r²SCAN gives orthorhombic BaSbTe₃ (space group P2₁2₁2₁) a shear modulus G of 13 GPa and a Young's modulus of 34 GPa.